Simulation summary

Within DFT-r2SCAN, CuGdO₃ (space group Pnma) is found to have an electric field gradient (EFG) Vzz at gadolinium nuclei of 9.08 ×10²¹ V/m², a quadrupole asymmetry parameter for gadolinium of 0.53, a Gd quadrupolar coupling constant CQ (absolute value) of 279 MHz, a highest ν_NQR(Gd) of 146 MHz, an electric field gradient (EFG) Vzz at copper nuclei of -13.9 ×10²¹ V/m² and a quadrupole asymmetry parameter for copper of 0.08.
Within r²SCAN+U, O₉Sn₂Sr₃V (space group C2/m) is found to have an absolute value of the spin moment μS at the V site (SOC included) of 0.78 μ_B.
A sheet of VCl3 (space group C2/m) (2 layers) was studied in r²SCAN+D3(BJ) (remark: doubtful: this method may have relaxed the cell to another structure than the given one), where its cleaving energy equals 0.23 J m-2.
K₂PoS₂Ti (space group Cmcm) was studied in DFT-r2SCAN, where its electronic band gap at the r2SCAN level without SOC equals 0.65 eV.
C12H18Cl2N2O2 (space group P-1) was studied in r²SCAN+rVV10, where its shear modulus of elasticity equals 6.0 GPa, its Young's modulus equals 15.7 GPa, its Poisson coefficient equals 0.32, its theoretical density equals 1.45 g/cm^3, its hydrostatic bulk modulus equals 13.6 GPa and its Ranganathan–Ostoja-Starzewski anisotropy index equals 3.4.
Ag₂AuF₈Hg (space group P1̄) was studied in DFT-r2SCAN, where its net magnetization equals 0.066 T and its P(EF) equals -100 %.
Within SevenNet-l3i5 (machine-learned potential), an ordered Ge₀.₅Si₀.₅O₂(001) slab (space group P4̄2₁m) (film thickness 11.2 Å) is found to have a surface formation energy of 2.27 J m-2.
Within r²SCAN+rVV10, Li₃PaPu₂Te₆ (space group C2/m) is found to have an electronic density of states at the Fermi level N(EF) of 0.81 per eV per atom.
Within DFT-r2SCAN, In₄LaPt₂Sr (space group Amm2) is found to have an elastic stiffness C11 of 98.4 GPa, an elastic stiffness C12 of 76.7 GPa, an elastic stiffness C13 of 46.8 GPa, an elastic stiffness C22 of 129 GPa, an elastic stiffness C23 of 59.1 GPa and an elastic stiffness C33 of 84.4 GPa.
BiCaCr₂O₈ (space group F222) was studied in r²SCAN+U, where its Bi quadrupolar coupling constant CQ (absolute value) equals 11.1 MHz and its highest ν_NQR(Bi) equals 1.81 MHz.
Within PBE0, CaCoH₆Li (space group F4̄3m) ((110) in-plane biaxial strain of +1%) is found to have a calculated electronic band gap of 5.21 eV.
Within DFT-r2SCAN, a-Ti₃TaZr (remark: a learned potential made the glass; some cells are partly ordered) is found to have a mass per unit volume of 7.38 g/cm^3.